DFT results

We ran DFT (r2SCAN) on Ti3ON3 [No. 217] and found that its unit cell volume is 596.4 Å³ and its number of formula units Z is 8.
When Bi2In8AsP3 [No. 6] is calculated with DFT (PBEsol), the unit cell volume (14 atoms) is 343.2 Å³.
We ran PBE+D3 on SnO2 [No. 180] and found that its unit cell volume is 206.2 Å³, its number of atoms in the cell is 9 and its volume per atom is 22.91 Å³.
We ran r²SCAN+rVV10 on LaSrPSe [No. 160] and found that its unit cell volume (hexagonal axes, 12 atoms) is 350.5 Å³.
We ran DFT (PBE) on Al2Ga2Sb3As [No. 160] and found that its unit cell volume (hexagonal axes) is 685.0 Å³, its number of formula units Z is 3 and its volume per atom is 28.54 Å³.
We ran PET-OMAD-S (machine-learned potential) on Ga4In3N7 [R3m] and found that its unit cell volume (hexagonal axes, 42 atoms) is 551.3 Å³ and its volume per atom is 13.13 Å³.
We ran DFT (r2SCAN) on Cu5O8 [I-4m2] and found that its unit-cell volume (26 atoms) is 272.0 Å³.
We ran AM05 on Hf3Ge2SiN8 [No. 6] and found that its conventional cell volume (Z = 1) is 198.4 Å³.
When ZnSr2Se2F2 [No. 115] is calculated with DFT (PBEsol), the unit cell volume is 141.5 Å³ and the number of formula units Z is 1.
We ran DFT (PBE) on Ga2SiO5 [No. 58] and found that its cell volume V is 388.6 Å³ and its number of atoms in the cell is 32.
When CuRh2Hf [No. 225] is calculated with HISS+SOC, the unit cell volume is 236.2 Å³ and the number of formula units Z is 4.
We ran DFT (r2SCAN) on CoGa2 [P4/mmm] and found that its unit cell volume (3 atoms) is 42.00 Å³.